First-principles data

monoclinic Rb₂TaCl₄F₂ in C2/m, no. 12 by r2SCAN+rVV10 shifted to the HSE06 gap => refractive index n (λ → ∞) 1.68, ε_∞ 2.84, refractive index at 589 nm 1.72, optical birefringence (λ → ∞) 0.099, birefringence Δn at 589 nm 0.126, absorption threshold for vertical transitions at α = 1 μm⁻¹ 2.83 eV